{"formula": "Cd5HgS6", "sg": "P1", "xc": "r2SCAN+D3(BJ)", "cell volume V (Z = 1) [Å³]": 253.4, "volume per atom [Å³]": 21.12}
{"formula": "IrAlO4", "sg": "P21/c", "xc": "mBEEF", "cell volume V (12 atoms) [Å³]": 116.7}
{"formula": "Sr3InPO3", "sg": "P6_3/mmc", "xc": "SevenNet-0 (machine-learned potential)", "unit cell volume [Å³]": 402.8, "number of formula units Z": 2}
{"formula": "Li2Al", "sg": "Immm", "xc": "PBEsol", "volume of the unit cell (Z = 2) [Å³]": 94.63, "volume per atom [Å³]": 15.77}
{"formula": "half-Heusler YPdBi", "xc": "PET-MAD-S 1.6 (machine-learned potential)", "cell volume [Å³]": 298.6, "number of formula units Z": 4}
{"formula": "Ti2In", "sg": "Cmcm", "xc": "r2SCAN", "unit cell volume (Z = 4) [Å³]": 221.1, "volume per atom [Å³]": 18.43}
{"formula": "CaMg2Al2", "sg": "Cm", "xc": "PET-OMat-S (machine-learned potential)", "conventional cell volume [Å³]": 489.6, "number of atoms in the cell": 20, "volume per atom [Å³]": 24.48}
{"formula": "RbNa2MoO4", "sg": "I-42m", "xc": "r2SCAN+U", "unit cell volume (16 atoms) [Å³]": 266.7}
{"formula": "Pd3Co7", "sg": "C2/m", "xc": "PBEsol", "unit-cell volume [Å³]": 236.7, "number of atoms in the cell": 20}
{"formula": "DyMn2CP", "sg": "Cmcm", "xc": "PBE", "unit cell volume (Z = 4) [Å³]": 260.8}
{"formula": "WMoO6", "sg": "P4/mmm", "xc": "r2SCAN", "conventional cell volume [Å³]": 109.2, "number of formula units Z": 1, "volume per atom [Å³]": 13.64}
{"formula": "InAl4P2N3", "sg": "R3m", "xc": "r2SCAN+D3(BJ)-ATM", "unit cell volume (hexagonal axes) [Å³]": 448.0, "number of formula units Z": 3}
{"formula": "alpha-GeS", "xc": "revTPSS", "unit-cell volume (8 atoms) [Å³]": 149.3}
{"formula": "SnTe2", "sg": "P-3m1", "xc": "r2SCAN+rVV10", "cell volume V [Å³]": 96.69, "number of formula units Z": 1}
{"formula": "AgNi3Al4", "sg": "P4/mmm", "xc": "rMS-RPBEl", "unit cell volume [Å³]": 103.5, "number of atoms in the cell": 8}
{"formula": "delafossite AgRhO2", "sg": "R-3m", "xc": "r2SCAN", "volume of the conventional unit cell (hexagonal axes) [Å³]": 153.0, "number of formula units Z": 3, "volume per atom [Å³]": 12.75}
{"formula": "Sr3PbAl2Sb2O12", "sg": "Pn-3m", "xc": "r2SCAN", "volume of the conventional unit cell [Å³]": 472.4, "number of atoms in the cell": 40}
{"formula": "rhombohedral LaFeO3", "sg": "R-3c", "xc": "PET-OMat-S (machine-learned potential)", "cell volume (hexagonal axes) [Å³]": 375.3, "number of atoms in the cell": 30, "volume per atom [Å³]": 12.51}
{"formula": "fluorite-type CuAl2", "xc": "r2SCAN", "volume of the conventional unit cell [Å³]": 188.5, "number of atoms in the cell": 12}
{"formula": "Ta4BTe8", "sg": "Pbam", "xc": "r2SCAN", "cell volume V [Å³]": 719.9, "number of formula units Z": 2}
{"formula": "Ga5N4As", "sg": "I-4m2", "xc": "r2SCAN", "volume of the unit cell (Z = 2) [Å³]": 264.5, "volume per atom [Å³]": 13.22}
{"formula": "ZnReN2", "sg": "P63/mmc", "xc": "PBEsol", "cell volume V (8 atoms) [Å³]": 84.09, "volume per atom [Å³]": 10.51}
{"formula": "TiRh3Ga2", "sg": "Cmmm", "xc": "r2SCAN", "cell volume V (24 atoms) [Å³]": 334.3}
{"formula": "Au2AgPd3In2", "sg": "C222", "xc": "r2SCAN", "volume of the unit cell (16 atoms) [Å³]": 272.9}
{"formula": "In9S8", "sg": "R3m", "xc": "r2SCAN+rVV10", "unit cell volume (hexagonal axes, Z = 3) [Å³]": 1495}
{"formula": "ordered PbS0.5Se0.5", "sg": "P4/mmm", "xc": "PBEsol", "unit cell volume (4 atoms) [Å³]": 108.0}
{"formula": "rock-salt EuTe", "xc": "PBE", "unit cell volume (Z = 4) [Å³]": 276.9, "volume per atom [Å³]": 34.61}
{"formula": "CdLaAg2", "sg": "R-3m", "xc": "r2SCAN", "cell volume (hexagonal axes, 12 atoms) [Å³]": 285.4}
{"formula": "GaN", "xc": "LDA", "volume of the conventional unit cell [Å³]": 44.69, "number of atoms in the cell": 4, "volume per atom [Å³]": 11.17}
{"formula": "t-HfO2", "xc": "r2SCAN", "conventional cell volume (Z = 2) [Å³]": 65.56}
{"formula": "ordered HfMo0.5W0.5O5", "sg": "Pm", "xc": "SCAN", "unit cell volume [Å³]": 177.8, "number of atoms in the cell": 14, "volume per atom [Å³]": 12.70}
{"formula": "Ge3Cl2Br4", "sg": "P-3m1", "xc": "r2SCAN+rVV10", "unit cell volume (9 atoms) [Å³]": 250.3}